Formula & Space group & Case & Functional & Surface ionization energy [eV] \\
\hline
Pb$_{3}$ZrTi$_{2}$O$_{9}$(010) surface & Pmm2, no. 25 & top layer PbO, then TiO$_{2}$, PbO and TiO$_{2}$, from the bulk band edges & r2SCAN & 4.86 \\